| compound | symmetry | theory | result |
|---|---|---|---|
| LuCoIr2B2 | Cmmm | r2SCAN | Fermi-level DOS including spin-orbit effects 0.26 per eV per atom; cohesive energy with SOC 6.33 eV per atom |
| FrInO | Cmce | r2SCAN+rVV10 | Fermi-level DOS including spin-orbit effects 0.018 per eV per atom |
| MnAu6Al2 | C2/m | r2SCAN | Fermi-level DOS including spin-orbit effects 0.26 per eV per atom |
| Pd2SnP | Pnma | r2SCAN | Fermi-level DOS including spin-orbit effects 0.27 per eV per atom |